First-principles data

MS2 run on VNi (P4/mmm) finished: density of states within about 0.2 eV of the Fermi level = 0.838 states/eV per atom, mean Fermi velocity = 3.745 10⁵ m/s